Simulation summary

[r²SCAN+rVV10] C22H34Co2N2O20 in P-1: mean atoms-in-molecules (AIM) charge on N = -1.14 e, mean atoms-in-molecules (AIM) charge on H = 0.40 e, mean atoms-in-molecules (AIM) charge on Co = 1.43 e, mean atoms-in-molecules (AIM) charge on C = 0.51 e, mean atoms-in-molecules (AIM) charge on O = -1.27 e
[r2SCAN meta-GGA] SrZn2 in Imma: reflectivity at 450 nm = 63 %, reflectivity at 550 nm = 64 %, reflectivity at 633 nm = 61 %, reflectivity at 650 nm = 59 %
[r²SCAN+rVV10] glassy AlSiBaOx (Al:Si:Ba = 58:35:7) (remark: a learned potential made the glass; this method failed its lab check; its conductivities tend to be low): Allen–Feldman thermal conductivity κAF at T = 100 K = 0.424 W/m·K, Allen–Feldman thermal conductivity κAF at T = 150 K = 0.628 W/m·K, Allen–Feldman thermal conductivity κAF at T = 200 K = 0.776 W/m·K, Allen–Feldman thermal conductivity κAF at T = 250 K = 0.884 W/m·K, Allen–Feldman thermal conductivity κAF at T = 400 K = 1.07 W/m·K, Allen–Feldman thermal conductivity κAF at T = 500 K = 1.13 W/m·K
[r2SCAN meta-GGA] Sc6Pt5In in Cmmm: unscreened intraband plasma energy = 4.89 eV, smallest eigenvalue of the unscreened plasma frequency tensor = 4.56 eV, lowest plasmon excitation energy = 12.29 eV, −ε′/ε″ (633 nm) = 0.56, total solar absorptance of an opaque surface = 40 %, T_lum (film thickness 10 nm) = 51 %